tetragonal CuMg₂GaSe₄ in I4̄2m, Mn_Mg center, in the growth that favours it most by r2SCAN with HSE06 band edges => defect formation energy of the -1 charge state for EF at the valence band edge 2.65 eV
rhombohedral GeP in R3m by r2SCAN+rVV10 => Re εr at 633 nm wavelength 15, absorptive part ε2 of the complex permittivity for 633 nm light 0.48
rhombohedral RbDyS₂ in R3̄m, Rb_Dy center, in the growth that favours it most by r2SCAN+rVV10 with HSE06 band edges (remark: further charges may be stable) => defect formation energy of the -1 charge state for EF at the valence band edge 3.51 eV, defect formation energy of the -2 charge state for EF at the valence band edge 4.53 eV
BiS2 in P21 by r2SCAN+rVV10 => E above hull 22 meV atom⁻¹, cohesive energy 3.26 eV/atom, ρ 6.31 g/cm^3, energy of formation including the spin-orbit interaction -0.256 eV/atom
C10H24CdCl2N4S2 in P-1 by r2SCAN+rVV10 => C44 7.5 GPa, C55 5.5 GPa, C66 5.9 GPa, C14 -0.4 GPa, C15 -0.7 GPa, C16 1.5 GPa
amorphous La1O0.91N0.39 on GaN by r2SCAN meta-GGA (remark: a learned potential made the glass) => dielectric layer mass density 5.761 g/cm^3, high-frequency dielectric constant of the insulator 4.998
mullite-type Al₈O₅(BO₄)(BO₃)₃ by r2SCAN meta-GGA => me* 0.63 m₀
titanium dioxide (100) [P4₂/mnm] with an antiferroelectric lead zirconate (011) overlayer by r2SCAN+rVV10 => work of separation (WoS) 1.04 J m-2, closest atomic contact across the interface 1.75 Å, interface dipole barrier -0.959 eV
amorphous As41Ge29Te30 by r2SCAN+rVV10 (remark: a learned potential made the glass; this method failed its lab check; its conductivities tend to be low) => Allen-Feldman thermal conductivity at 100 K 0.145 W/m·K, Allen-Feldman thermal conductivity at 150 K 0.153 W/m·K, Allen-Feldman thermal conductivity at 200 K 0.156 W/m·K, Allen-Feldman thermal conductivity at 250 K 0.158 W/m·K, Allen-Feldman thermal conductivity at 400 K 0.160 W/m·K, Allen-Feldman thermal conductivity at 500 K 0.161 W/m·K
orthorhombic Y₂IrPtAl₄ in Amm2 by r2SCAN meta-GGA => volume-normalised absorption cross-section of a small spherical particle in water over 400–700 nm 18 μm²/μm³, volume-normalised absorption cross-section of a small spherical particle in water over 700–1350 nm 5.9 μm²/μm³
Ti2Rh9Sn in P4/mmm by r2SCAN meta-GGA => DOS(EF) (with SOC) 0.79 per eV per atom
monoclinic CsC₂O₂ in C2/m, neutral Hᵢ center, 40-atom cell, from the pure elements by HSE06 hybrid DFT (remark: doubtful: it relaxed to a cell whose proportions differ from the given one's by over 8%) => energy of formation 1.64 eV
monoclinic LaAcO₂(O₂) in Cm by r2SCAN meta-GGA => heat of formation -3.11 eV/atom
trigonal Cs₂KBi₂Br₉ in P3̄m1 by r2SCAN+rVV10 => shortest Bi–Br distance 2.73 Å, shortest Cs–Br distance 3.93 Å, shortest K–Br distance 3.93 Å
interface of β-Ga0.75Al1.25O3 with β-Ga0.5Al1.5O3, strained to β-Ga0.75Al1.25O3 (010) by a dielectric-dependent hybrid with spin–orbit coupling (remark: this method failed a lab check: barrier for holes) => valence band step from β-Ga0.5Al1.5O3 to β-Ga0.75Al1.25O3 0.0778 eV
CsBaMoF6 in Imma by r2SCAN+U => heat of formation -3.33 eV/atom
hexagonal Mg₃PtAl₃Si₂ in P6̄2m by DFT (PBEsol) => calculated bandgap energy 0.00 eV
orthorhombic ScO in Pmmn by r2SCAN meta-GGA => superconducting Tc (mu* = 0.10) 0.00 K, superconducting Tc (mu* = 0.16) 0.00 K
tetragonal WCu₂Ag in P4/mmm, on the lattice of WPd2Ag by HSE06 hybrid DFT => average DOS within approximately ±0.2 eV of the Fermi level 0.358 states/eV per atom, mean carrier speed at the Fermi energy 5.822 10⁵ m/s
orthorhombic Hf₂TiN in Immm by r2SCAN meta-GGA => C11 315 GPa, C12 103 GPa, C13 80.4 GPa, C22 335 GPa, C23 110 GPa, C33 270 GPa
orthorhombic NdCoGe₂ in Cmcm by r2SCAN meta-GGA => shortest Co–Ge distance 2.28 Å, shortest Nd–Ge distance 3.15 Å
monoclinic MoNbRuCu in P2/m by DFT (PBEsol) => lowest Γ-point phonon frequency excluding acoustic modes (imaginary reported as negative) 86.58 cm-1
AgFeP2O7 in P21/c by r2SCAN+U => shear elastic modulus 43.2 GPa, elastic modulus (E) 112 GPa, Poisson's ratio 0.30, ρ 4.26 g/cm^3, B 89.2 GPa, elastic anisotropy index Aᵁ 0.69
BiInO3 in P21 by r2SCAN+rVV10 => heat of formation -1.61 eV/atom
BeHgZn2S4 in R3m by BEEF-vdW => single-crystal elastic constant C33 141.2 GPa, single-crystal elastic constant C44 25.11 GPa, VRH Poisson's ratio 0.312, polycrystalline P-wave velocity 4.613 km/s, shear sound speed (polycrystalline) 2.410 km/s, θD from the mean sound velocity 293.3 K
tetragonal Ti₈Cu₃Zn in P4/mmm by r2SCAN meta-GGA => Re εr at 633 nm wavelength 0.00, absorptive part ε2 of the complex permittivity for 633 nm light 28
monoclinic Zn₄SiS₆ in Cc by r2SCAN meta-GGA => E above hull 70 meV atom⁻¹, cohesive energy 3.42 eV/atom, ρ 3.69 g/cm^3
orthorhombic Tl₂Cu₂SnTe₄ in Fmm2 by r2SCAN meta-GGA => shear elastic modulus 15 GPa, elastic modulus (E) 39 GPa
MgCrP2O7 in C2 by r2SCAN+U => ΔE to next VB (same spin) 0.61 eV
orthorhombic Ca₆HfSe₅S₃ in Fmm2 by r2SCAN+D3(BJ) => static dielectric constant ε0 11.5
rhombohedral Ca₄Ag₃Si in R3̄m by r2SCAN meta-GGA => maximum ρλ over the transport axes 22.8 ×10⁻¹⁶ Ω m²
rhombohedral In₃CrO₆ in R3̄ by Boltzmann equation in r2SCAN (remark: without scattering by spins) => max-to-min anisotropy ratio of the phonon thermal conductivity at 300 K from r²SCAN BTE calculations 1.18, smallest eigenvalue of the κL tensor at 300 K (r2SCAN-BTE) 12.15 W/m·K, κl,avg (300 K, phonon BTE, r2SCAN) 13.64 W/m·K, r2SCAN orientationally averaged lattice thermal conductivity κ_lat for 20 nm grains at 300 K 3.22 W/m·K